trigonal CaCdZn2O4 (calcium cadmium zinc oxide) [#156] by DFT-LDA → unit cell volume 110.5 Å³, number of formula units Z 1